Calculated properties

Formula & Symmetry & System & Method & Remark & Result & observed \\
\hline
cubic Nb₃Pt(100)/hexagonal AlN(101̄0), coincidence cell 2 & - & - & r2SCAN+rVV10 & this method failed a lab check: work of separation & work of separation 3.98 J/m² & - \\
MnRuIrMgC & Pmmm, No. 47 & - & PBEsol+SOC & not the ground state & magnetic moment 0.62 μB/atom & - \\
ZnGe₀.₇₅Sn₀.₂₅As₂ & I4̄2d, No. 122 & chemically disordered alloy & HSE06 & - & gaps to the conduction edge at other points (zone-boundary point k = (0.5, 0.5, 0)) 1.30 eV & - \\
PaAc₂TlS₆ & R3, No. 146 & - & r2SCAN+rVV10 & - & electron density of states mass 22 m_e; effective density of conduction states at 300 K 2.6e+21 per cm³; distance to the next conduction band 0.17 eV; hole mass 1.7 m_e; hole density of states mass 2.4 m_e; effective density of valence states at 300 K 9.5e+19 per cm³ & - \\
WPtSrO₆ & P312, No. 149 & - & LDA & - & formation energy -2.16 eV/atom & - \\
AlVFe₂ & Fm3̄m, No. 225 & (331)-oriented surface, no spin & r2SCAN & - & surface energy 3.64 J/m2 & - \\
zinc-blende CdSe & F4̄3m, No. 216 & As_Se & HSE06 & - & transition level above valence band (+1/0) 0.03 eV; transition level below conduction band (+1/0) 1.50 eV; transition level above valence band (0/-1) 0.74 eV; transition level below conduction band (0/-1) 0.78 eV & CdSe (P63mc): defect level above the valence band = 750 meV (for As, acceptor) \\
IrFeMn₆ & P4/mmm, No. 123 & - & r2SCAN & - & wavelength (dip in reflectance) 430 nm; reflectance (dip in reflectance) 54 % & - \\
orthorhombic Ca₂Si & - & Vac_Ca, site 4c at 0.02 0.25 0.18 & HSE06 & - & transition level above valence band (0/-1) 0.01 eV; transition level below conduction band (0/-1) 0.70 eV; transition level above valence band (-1/-2) 0.04 eV; transition level below conduction band (-1/-2) 0.67 eV & - \\
BaTeSe₃ & P2₁/c, No. 14 & - & r2SCAN+rVV10 & - & volume 30.1 Å³/atom & - \\
NiSnO3 & R3c & (11-20) surface, ending in O over 2 O, from the bulk band edges & r2SCAN+U & - & surface electron affinity 5.57 eV & - \\
In3GaN4 & P3m1 & - & PBEsol & - & lowest optical phonon at the zone centre (negative if imaginary) 63.97 cm⁻¹; mean lattice thermal conductivity at 300 K 57.56 W/(m K); lattice thermal conductivity across the c axis at 300 K 63.32 W/(m K); lattice thermal conductivity along the c axis at 300 K 46.03 W/(m K); mean lattice thermal conductivity at 300 K with a single isotope of each element 58.58 W/(m K) & - \\